Calculated properties

Compound & Symmetry & Method & Hole eff. mass (ab plane) [mₑ] & Hole effective mass along the c axis [mₑ] \\
\hline
Fe2 O9 Sr3 Te1 & No. 164 & r2SCAN+U & 2.0 & 6.4 \\